Calculated properties

Calculations on Sr₂Ag₇Ga (P4̄m2, #115) with DFT (r2SCAN) (remark: metallic, and in good metals electrons carry most of the heat) yield a longitudinal speed of sound of 3.09 km/s, a Debye velocity of 1.24 km/s and a κ_min of 0.36 W/mK.